Computed values

formula	symmetry	system	theory	result
Y5Pt4	C2/m	-	MACE-MPA-0 (machine-learned potential)	ΔE<sub>f</sub> -1.12 eV atom⁻¹
ZnH<sub>4</sub>C<sub>4</sub>O<sub>4</sub>	C2, #5	-	DFT-r2SCAN	dimensionless Fröhlich coupling strength for electrons 4.93; polaron binding energy for electrons 238 meV; dimensionless Fröhlich hole–phonon coupling constant 5.66; average LO phonon energy 45 meV
ZrCuNaS<sub>3</sub>	Cmcm, #63	-	PET-OMAD-S (machine-learned potential)	ΔE<sub>f</sub> -1.27 eV atom⁻¹
Ir<sub>3</sub>NiY<sub>2</sub>Si<sub>4</sub>	P-4m2, #115	-	DFT-r2SCAN	shear modulus μ 58.4 GPa; E 158 GPa; ν 0.35; mass density 9.44 g/cm³; K 176 GPa; universal anisotropy index A^U 0.36
C<sub>12</sub>H<sub>22</sub>Cl<sub>2</sub>MgN<sub>10</sub>O<sub>6</sub>	P-1, #2	-	r2SCAN+rVV10	E<sub>hull</sub> 200 meV/atom; cohesive energy E<sub>c</sub> 4.48 eV atom⁻¹; mass density 1.58 g/cm³
CrW<sub>3</sub>Ta<sub>4</sub>	P4/mmm, #123	-	DFT-r2SCAN	logarithmic volume derivative of the magnetic moment 9.11; K 232 GPa
Ba3CrSn2O9	C2/m	-	r2SCAN+U	one-dimensional rms displacement of Ba atoms at 298 K 0.070 Å; one-dimensional rms displacement of Cr atoms at 298 K 0.057 Å; one-dimensional rms displacement of Sn atoms at 298 K 0.050 Å; one-dimensional rms displacement of O atoms at 298 K 0.082 Å
CuAu-ordered Ga<sub>0.5</sub>Al<sub>0.5</sub>As	P-4m2, #115	arsenic antisite on the aluminum site	DFT-HSE06	ZPL energy for hole capture by the 0 charge state 1.05 eV; reorganisation energy λ for hole capture by a centre of charge 0 0.15 eV; average vibrational quantum for hole capture by a center of charge 0 28 meV; lower-bound estimate of the Huang–Rhys parameter S for hole trapping in charge state 0 5.2; ΔE<sub>b</sub> (classical, nonradiative hole capture, q = 0) 1.41 eV; luminescence band maximum for radiative capture of a hole by the defect with charge 0 0.91 eV